Computed values

- tetragonal cobalt niobium fluoride CoNbF₆ (No. 132): PBE+U (remark: another spin order may be lower) total spin moment per formula unit 2.0 μB
- tetragonal intermetallic Mn₃Ni₁₂In (No. 123): r2SCAN total spin moment per formula unit 17.53 μB
- Cs3BiO (P31): r²SCAN+rVV10 total spin moment per formula unit 0.00 μB
- tetragonal Cs₂TcBr₄Cl (No. 123): r²SCAN+rVV10 total spin moment per formula unit 0.00 μB
- Co3ZnF8 (P2/m): PBE (remark: another spin order may be lower) total spin moment per formula unit 9.0 μB
- CrMoPd8 (P4/m): WC (remark: not the ground state) total spin moment per formula unit 2.81 μB
- rhombohedral bismuth selenide Bi₂Se₃ (No. 166): HSE06+D3 total spin moment per formula unit 0.00 μB
- rhombohedral rubidium silver phosphide Rb₅AgP₂ (No. 166): r2SCAN total spin moment per formula unit 0.00 μB